Computed values

amorphous W62Zn38 by r2SCAN meta-GGA (remark: a learned potential made the glass; some cells are partly ordered; not converged) => thermopower at 300 K -1.9 μV/K
TiSiS4 [I41/amd] by GLLB-SC => hole mass (harmonic mean over directions) 1.057 m_e